We ran DFT (PBEsol) on AgCdLuSe3 (P3m1) and found that its net spin moment is 0.0 μ_B/atom.

When Fe2Sc3Ga3S12 (P63) is calculated with r2SCAN meta-GGA, the density ρ is 3.23 g/cc, the signed distance to the hull of all other phases (positive above) is 69 meV per atom and the cohesive energy per atom is 4.46 eV per atom.

We ran r2SCAN meta-GGA on Cs2Zr11NbTe8 (P4mm) and found that its density ρ is 5.88 g/cc, its signed distance to the hull of all other phases (positive above) is 25 meV per atom, its cohesive energy per atom is 4.87 eV per atom and its density of states at the Fermi energy is 0.43 per eV per atom.

When B5OsScW3 (Cmcm) (spin-unpolarized) is calculated with r2SCAN meta-GGA, the bulk modulus is 313 GPa.

When Cd2CsHg2Y (P-3m1) is calculated with r2SCAN meta-GGA, the average volume per atom is 32 Å³/atom.

When Al3InP4 (R3m) (in the unit cell of InAl3As4) is calculated with DFT (PBEsol) (remark: doubtful), the electron effective mass m* is 0.12 m_0.

When Mg2NiSn (P6_3/mmc) is calculated with DFT (PBE), the formation energy is -0.1 eV per atom.

When C15 Ir2Sr is calculated with r2SCAN+SOC, the average DOS within approximately ±0.2 eV of the Fermi level is 0.975 states/eV per atom.

When CoGdSi3 (Pm-3m) is calculated with r2SCAN meta-GGA, the highest magnetic moment on any atom is 7.06 μ_B, the magnetic polarization J is 0.00 T and the modulus of the electron spin polarization P(E_F) is 0.0 %.

When AlPtTh (P-62m) is calculated with r2SCAN meta-GGA, the formation energy is -1.2 eV per atom.

We ran r2SCAN meta-GGA on CoH3Y (Pm-3m) and found that its calculated band gap is 0.0 eV.

When Nb2O11Tb4 (P1) is calculated with DFT (PBE) (remark: 4f moments left out), the net spin moment is 0.0 μ_B/atom.

We ran r2SCAN+rVV10 on MgSSe (P2_13) and found that its electron large-polaron effective mass is 0.882 m_0, its Fröhlich electron–LO-phonon coupling constant α for the conduction band is 1.03, its electron Fröhlich polaron binding energy E_pol is 41.9 meV, its hole Fröhlich coupling constant α is 1.28, its large-polaron binding energy E_p (holes) is 52.7 meV and its ⟨ħω_LO⟩ is 40 meV.

When Na3O12PSi2Ti2 (Cc) is calculated with r2SCAN meta-GGA, the average volume per atom is 12 Å³/atom.

When CsF4K3 (I4_132) is calculated with HSE06 hybrid DFT, the formation energy is -2.7 eV per atom.

When LuMn4Si2 (P4_2/mnm) is calculated with r2SCAN meta-GGA, the net spin moment is 0.0 μ_B/atom.

We ran r2SCAN meta-GGA on LiTiON (Pmmn) and found that its electron effective mass m* is 0.33 m_0.

When α-BeO (at a pressure of 6 GPa) is calculated with DFT (PBEsol), the relative volume variation is -2.596 %.

When Al2Ca3Ge3 (Cmcm) is calculated with DFT-LDA, the net spin moment is 0.0 μ_B/atom.

When YScS2 (R-3m) is calculated with r2SCAN with the coupling to phonons, the r2SCAN Sommerfeld coefficient is 8.16 mJ/(mol K²).

When Ba2BeWO6 (R3m) is calculated with PBE0, the calculated minimum direct energy gap is 5.77 eV and the density ρ is 6.66 g/cc.

When BiFO (P31m) is calculated with HSE06 hybrid DFT, the calculated minimum direct energy gap is 2.60 eV. Measurements on BiFO (P4/nmm) find a band gap of 3.4 eV.

We ran DFT (PBEsol) on TlSe-type InS2Tl (I4/mcm) and found that its lowest ω_opt(Γ) (< 0 if imaginary) is 12.95 1/cm.

We ran r2SCAN meta-GGA on Al3LuO6 (R3) (remark: doubtful) and found that its orientationally averaged effective hole mass (harmonic average) is 2.410 m_0.

When Hf2TaC2N (P-3m1) is calculated with DFT (PBEsol), the single-crystal elastic constant C33 is 521.4 GPa, the single-crystal elastic constant C44 is 231.7 GPa, the polycrystalline Poisson's ratio ν (Hill average) is 0.217, the longitudinal wave speed c_L in a polycrystal is 6.386 km/s, the polycrystalline transverse sound velocity is 3.839 km/s and the Θ_D (elastic) is 560.2 K.

We ran r2SCAN meta-GGA on NaSnP (P63mc) and found that its calculated Kane energy at the minimum direct band gap is 2.48 eV.

We ran r2SCAN+rVV10 on IrLiSe2 (P-3m1) and found that its net spin moment is 0.0 μ_B/atom.

We ran DFT (PBE) on PuPdB2 (Pnma) and found that its density ρ is 11.57 g/cc, its cohesive energy per atom is 5.21 eV per atom and its density of states at the Fermi energy is 1.61 per eV per atom.

We ran r2SCAN meta-GGA on MnPRh (F-43m) and found that its formation energy is -0.5 eV per atom.

When Cl6LuY (P2_1/c) is calculated with r2SCAN+rVV10, the net spin moment is 0.0 μ_B/atom.

When Al2NP (R3m) is calculated with DFT (PBE), the single-crystal elastic constant C44 is 51.62 GPa, the polycrystalline Poisson's ratio ν (Hill average) is 0.278, the H_V (empirical estimate) is 8.642 GPa, the longitudinal wave speed c_L in a polycrystal is 8.341 km/s, the polycrystalline transverse sound velocity is 4.626 km/s and the Θ_D (elastic) is 617.2 K.

We ran DFT (PBEsol) on GaInN2 (P-4m2) and found that its bulk modulus is 158 GPa.